Q: What does r²SCAN give for V_Rb^{0} in Rb2Cd2OSe2 (C2/m, #12) (calculated in a cell of 28 atoms)?
A: The largest shift of a host atom is 0.317 Å.

Task: estimate the r²SCAN result for B_i^{0} in Zr2PtGa3 (P6_3/mmc, #194) (calculated in a cell of 36 atoms).
Answer: largest shift of a host atom 0.557 Å